thorium hafnium carbide (ThHf4C5) (space group R-3m, #166) was studied in r2SCAN meta-GGA, where its unit cell volume (hexagonal axes, 30 atoms) equals 409.8 Å³.
ZnHgMg2Cd2S6 (space group Cm, #8) was studied in DFT (PBEsol), where its unit cell volume (24 atoms) equals 553.8 Å³.
Pd8Si (space group I4/mmm) was studied in r2SCAN meta-GGA, where its unit cell volume equals 261.5 Å³, its number of atoms in the cell equals 18 and its volume per atom equals 14.53 Å³.
Within PET-OMAD-S+D3(BJ) (machine-learned potential), Al4SbP3 (space group P2_1, #4) is found to have a unit cell volume of 314.2 Å³ and a number of formula units Z of 2.
Within r2SCAN+D3(BJ), BiCa4TeSBr (space group I-4m2, #119) is found to have a unit cell volume (16 atoms) of 466.6 Å³.
GeBr3 (space group R-3, #148) was studied in r2SCAN+D3(BJ), where its unit cell volume (hexagonal axes) equals 835.7 Å³, its number of atoms in the cell equals 24 and its volume per atom equals 34.82 Å³.
zirconium ruthenium silicide (ZrRuSi2) (space group Pmn2_1, #31) was studied in DFT (PBEsol), where its unit cell volume equals 119.8 Å³, its number of atoms in the cell equals 8 and its volume per atom equals 14.98 Å³.
bismuth antimonide (BiSb) (space group R3m, #160) was studied in PET-OMat-S (machine-learned potential), where its unit cell volume (hexagonal axes) equals 205.7 Å³, its number of formula units Z equals 3 and its volume per atom equals 34.28 Å³.
Within r2SCAN meta-GGA, NiCu2Ba2O2Se2 (space group I4/mmm, #139) is found to have a unit cell volume (Z = 2) of 330.8 Å³ and a volume per atom of 18.38 Å³.
Within SevenNet-0 (machine-learned potential), ordered Hf0.5Ti0.5O2 (space group Cmmm, #65) is found to have a unit cell volume of 140.6 Å³, a number of atoms in the cell of 12 and a volume per atom of 11.72 Å³.
lead germanide (PbGe5) (space group P2_1, #4) was studied in RPBE, where its unit cell volume (Z = 2) equals 298.1 Å³.
iron antimonide (FeSb) (space group P6_3/mmc, #194) was studied in DFT (PBEsol), where its unit cell volume equals 67.24 Å³ and its number of atoms in the cell equals 4.
Within PET-OMat-S (machine-learned potential), titanium chromium nitride (Ti3Cr2N5) (space group C2/m, #12) is found to have a unit cell volume of 185.7 Å³, a number of formula units Z of 2 and a volume per atom of 9.286 Å³.
Within DFT (PBE), zinc-blende BeS is found to have a unit cell volume of 115.9 Å³, a number of formula units Z of 4 and a volume per atom of 14.49 Å³.
Within DFT (PBEsol), tungsten molybdenum carbide (WMoC) (space group I-4m2, #119) is found to have a unit cell volume of 145.5 Å³ and a number of formula units Z of 4.
Within PET-OMat-S (machine-learned potential), ordered Zn0.25Cd0.75Te (space group Pm-3m, #221) is found to have a unit cell volume (8 atoms) of 222.4 Å³.